Cd3PI2Cl in Pm was studied in r2SCAN+rVV10, where its energy spacing of the two uppermost valence bands equals 0.06 eV.

Within r2SCAN with HSE06 band edges, H(i) in ordered AgGa0.5Al0.5O2 in P-3m1 (chemical potentials set by the host's decomposition products) (remark: further charges may be stable) is found to have a defect formation energy with EF halfway between the VBM and CBM of 1.70 eV.

NpPd2Ge2 in I4/mmm was studied in HISS (remark: doubtful: it relaxed to a cell whose proportions differ from the given one's by over 8%), where its average DOS within approximately ±0.2 eV of the Fermi level equals 0.371 states/eV per atom, its spin polarization near the Fermi level equals -12.44 % and its maximum spin magnetic moment on a single atom equals 3.939 μB.

Within DFT (PBE), LaCoGe3 in I4mm is found to have a site-resolved spin magnetic moment of Co of 0.00 μB.

AlTiTaN4 in C2/m was studied in DFT (r2SCAN), where its atomic volume equals 10.9 Å³ per atom.

octalithium stannate in R-3 was studied in DFT (r2SCAN), where its energy spacing of the two uppermost valence bands equals 0.00 eV.

N-type carriers in ZnGaAlTe4 in I-4 was studied in HSE06 with spin–orbit coupling, where its peak relaxation-time-normalized power factor at 300 K equals 4.5 ×10¹⁰ W/(m K² s), its peak relaxation-time-normalized power factor at 600 K equals 18 ×10¹⁰ W/(m K² s) and its peak relaxation-time-normalized power factor at 900 K equals 37 ×10¹⁰ W/(m K² s).

Dy5Bi4Te in I4/m was studied in r2SCAN+rVV10, where its atomic volume equals 30.3 Å³ per atom.

Ba2MoO5 in Pna21 was studied in DFT (r2SCAN), where its enthalpy of formation equals -2.82 eV/atom.

MgCuSi in P4/nmm was studied in DFT (r2SCAN), where its enthalpy of formation equals -0.16 eV/atom.

Within r2SCAN+rVV10, ZrTiAs in Pnma (spin-paired calculation) is found to have an enthalpy of formation of -1.12 eV/atom.

Within r2SCAN+U, Sr2Mn(OH)6 in P21/c is found to have a stiffness matrix element C11 of 75.8 GPa, a stiffness matrix element C12 of 44.1 GPa, a stiffness matrix element C13 of 36.8 GPa, a stiffness matrix element C22 of 100 GPa, a stiffness matrix element C23 of 38.0 GPa and a stiffness matrix element C33 of 84.0 GPa.

Within r2SCAN with spin–orbit coupling, hole carriers in SrSnSi3O9 in P-6c2 is found to have a thermopower at 300 K for a doping level of 1e+18 cm⁻³ of 709 μV K⁻¹, a thermopower at 300 K for a doping level of 1e+19 cm⁻³ of 510 μV K⁻¹, a thermopower at 300 K for a doping level of 1e+20 cm⁻³ of 312 μV K⁻¹ and a thermopower at 300 K for a doping level of 1e+21 cm⁻³ of 118 μV K⁻¹.

Ba3NiRu2O9 in P-3m1 was studied in r2SCAN+U, where its bulk modulus B0 equals 152 GPa.

Within r2SCAN with spin–orbit coupling, Ca[B(OH)4]2 in P-1 is found to have a valence-band spin-splitting energy of 0.00 meV, a valence-band spin-splitting strength αv of 0.00 eV Å, a SOC-induced conduction-band spin splitting of 0.00 meV and a conduction-band spin-splitting coefficient α of 0.00 eV Å.

La3Ag4Al4 in Immm was studied in DFT (r2SCAN), where its La 5d PDOS per atom integrated over occupied states equals 2.1, its mean energy of the filled lanthanum 5d states measured from the Fermi level equals -1.85 eV, its La 4f PDOS per atom integrated over occupied states equals 0.1, its mean energy of the filled lanthanum 4f states measured from the Fermi level equals -1.41 eV, its Ag 4d PDOS per atom integrated over occupied states equals 9.7 and its mean energy of the filled silver 4d states measured from the Fermi level equals -5.29 eV.